orthorhombic Al₆Zn₆ScY₂ (#69), -2.4% [001] uniaxial strain | PET-OMat-S (machine-learned potential) | energy relative to the unstrained cell: 4.251 meV/atom | uniaxial stress, positive in tension: -3.189 GPa
cubic Be₄Se₃O (#215), -1% [110] uniaxial strain | DFT-r2SCAN | energy relative to the unstrained cell: 0.799 meV/atom | uniaxial stress, positive in tension: -1.831 GPa
BeTe (F-43m), +0.5% uniaxial strain along [001] | DFT-r2SCAN | energy relative to the unstrained cell: 0.140 meV/atom | uniaxial stress, positive in tension: 0.404 GPa
rock-salt calcia, (110) plane strained biaxially by +2% | rigid-ion Morse (force field) | energy relative to the unstrained cell: 7.144 meV/atom | mean in-plane stress, positive in tension: 4.083 GPa
monoclinic Hf₂Cu₂In₂Se₅S (#6), +3% [100] uniaxial strain, lateral dimensions fixed | DFT-PBEsol | energy relative to the unstrained cell: 2.846 meV/atom | uniaxial stress, positive in tension: 1.392 GPa
tetragonal Zn₂SSe (#122), (110) plane strained biaxially by -1% | r²SCAN+D4 | energy relative to the unstrained cell: 1.789 meV/atom | mean in-plane stress, positive in tension: -1.385 GPa
trigonal Ag₂CaSrAsP (#164), (0001) plane strained biaxially by +3% | N12 | energy relative to the unstrained cell: 19.34 meV/atom | mean in-plane stress, positive in tension: 4.489 GPa
hexagonal AlB₂ (aluminium diboride) (#191), +2% [1-100] uniaxial strain, lateral dimensions fixed | PET-OMat-S (machine-learned potential) | energy relative to the unstrained cell: 5.500 meV/atom | uniaxial stress, positive in tension: 10.20 GPa
B-vanadia, under +1.5% shear between [001] and [010] | DFT-PBEsol | energy relative to the unstrained cell: 0.358 meV/atom | shear stress: 0.761 GPa
rhombohedral Ga₅N₃As₂ (#160), (10-10) plane strained biaxially by -1% | DFT-PBEsol | energy relative to the unstrained cell: 1.981 meV/atom | mean in-plane stress, positive in tension: -2.219 GPa
rhombohedral GaAlMg₃Se₆ (#160), -1.5% [1-100] uniaxial strain | rVV10 | energy relative to the unstrained cell: 0.780 meV/atom | uniaxial stress, positive in tension: -0.654 GPa
cubic Mn₆LuSe₈ (#225), +2% [111] uniaxial strain, lateral dimensions fixed | PET-OMat-S (machine-learned potential) (remark: not the ground state) | energy relative to the unstrained cell: 1.880 meV/atom | uniaxial stress, positive in tension: 0.954 GPa